Simulation summary

When monoclinic TiMoGeSi3 (space group C2) is calculated with r²SCAN, the lattice constant a is 4.722 Å, the lattice constant b is 8.387 Å, the lattice constant c is 4.880 Å, the density is 5.895 g/cm³, the mean distance to the nearest neighbour is 2.520 Å and the β of the conventional cell is 118.8 °.
When TiV5Mo2 (space group I4/mmm) is calculated with r²SCAN, the lattice constant a is 6.102 Å, the lattice constant c is 6.107 Å, the density is 7.223 g/cm³, the mean distance to the nearest neighbour is 2.643 Å and the mean distance from Mo to its 8 nearest neighbours is 2.643 Å.
When rock-salt AgBr (space group Fm-3m) is calculated with vdW-DF2, the lattice constant a is 6.040 Å. In experiments on it, a = 5.77 Å (sodium chloride structure, 298 K).